First-principles data

Formula  Symmetry  Functional  Remark  Result
half-Heusler LiInGe  F-43m  r2SCAN+rVV10  -  total spin moment 0.00 μB/formula unit
NiSeS  No. 216  r2SCAN+rVV10  -  net magnetic moment 0.00 μB/formula unit
RuPd3Co2Si3  No. 38  r²SCAN  another spin order may be lower  magnetic moment per formula unit 3.42 μB
TbTa4Fe10Al5  No. 139  r²SCAN  4f moments left out  net magnetic moment 0.00 μB/formula unit
CaRh2RuO6  No. 146  r²SCAN  -  net moment per formula unit 2.0 μB
LiYZr11O23  No. 1  r²SCAN  -  total magnetic moment 0.00 μB per formula unit
Tl2CaO2  No. 164  r²SCAN  -  total magnetic moment per formula unit 0.00 μB
Dy5Lu3Ir2Al2  No. 216  r²SCAN  4f moments left out  magnetic moment per formula unit 0.00 μB
Lu7Ni2Te2  No. 44  r²SCAN  the magnetic order is undecided  magnetic moment per formula unit 0.48 μB
TlSr3NiO6  C2/c  r2SCAN+U  -  net magnetic moment per formula unit 1.00 μB
ZnMnO2  No. 29  r2SCAN+U  -  magnetic moment 0.00 μB per formula unit
CoNi2  No. 164  r²SCAN  -  magnetic moment 3.30 μB/formula unit
In2PbTe  No. 122  HSE06+D3  -  total magnetic moment per formula unit 0.00 μB
MnPd2Si  Cmcm  MGGAC  -  magnetic moment 4.31 μB per formula unit
Fe2N  No. 162  PBE  -  net moment per formula unit 3.11 μB
FeCo  No. 38  PBEsol  doubtful  net moment per formula unit 0.40 μB
CaInFeF6  P3m1  r2SCAN+rVV10  another spin order may be lower  net magnetic moment per formula unit 5.00 μB
Ag4Mg2Ni3O8  P2/m  r²SCAN  the magnetic order is undecided  magnetic moment 1.79 μB per formula unit
Cu4CrSe4  No. 121  r²SCAN  -  net moment per formula unit 2.00 μB
MnRh4  No. 87  r2SCAN+SOC  not the ground state  magnetic moment 3.25 μB per formula unit
In3AlP4  P-43m  HSE06  -  total spin moment 0.00 μB/formula unit
Magnéli phase V5O9  No. 2  BLYP  -  magnetic moment per formula unit 7.0 μB
Ti3SnO8  No. 65  r2SCAN+rVV10  -  total magnetic moment per formula unit 0.00 μB
Ba2CoF6  No. 139  r2SCAN+U  -  net magnetic moment 0.00 μB per formula unit